Compound, Space group, Theory, Formation enthalpy [eV atom⁻¹], measured
Cr2Ga7Ge, R-3m, r2SCAN, -0.1, -
BeGeB22As24, P-42m, r2SCAN+rVV10, -0.1, -
K2ZrBr2Cl4, C2/m, r2SCAN+rVV10, -2.1, -
Sc3Co3RuPd2In3, Imm2, r2SCAN, -0.5, -
Fe2Pt8Ga, C2/m, r2SCAN, -0.3, -
Zr2Ga3, Fdd2, r2SCAN, -0.7, -
Ti3Nb2Sb, C2/m, r2SCAN, -0.2, -
HfZrAsP, P-6m2, r2SCAN, -1.4, -
AgAlGeO4, I-4, r2SCAN, -2.0, -
C12H20CuN12Na2O18, P-1, r2SCAN+rVV10, -0.9, -
monoclinic CrCl3, -, PBEsol, -1.2, formation enthalpy -560 kJ/mol (monoclinic)
C16H24N6O22, P-1, r2SCAN+rVV10, -0.8, -